First-principles data

formula & space group & theory & result \\
\hline
ordered ZrCoP$_{0.5}$Sb$_{0.5}$ & #160 & SevenNet-l3i5 (machine-learned potential) & unit cell volume (hexagonal axes) 319.3 Å³; number of atoms in the cell 18 \\
Be$_3$ZrN$_3$ & #187 & DFT (r2SCAN) & unit cell volume 58.87 Å³; number of atoms in the cell 7 \\
BeMnF4 & Cmcm & DFT (r2SCAN) & unit cell volume (24 atoms) 284.4 Å³; volume per atom 11.85 Å³ \\
LiF & - & DFT (r2SCAN) & unit cell volume (Z = 4) 63.52 Å³; volume per atom 7.940 Å³ \\
KMgAsO$_4$ & #5 & DFT-PBEsol & unit cell volume (Z = 2) 246.8 Å³ \\
Ti2W2IrCu3 & I4mm & DFT-PBE & unit cell volume 233.6 Å³; number of formula units Z 2; volume per atom 14.60 Å³ \\
Hf$_3$InC & #221 & DFT (r2SCAN) & unit cell volume (5 atoms) 91.10 Å³ \\
Ge$_2$TaSe$_4$ & #156 & DFT (r2SCAN) & unit cell volume (7 atoms) 178.8 Å³ \\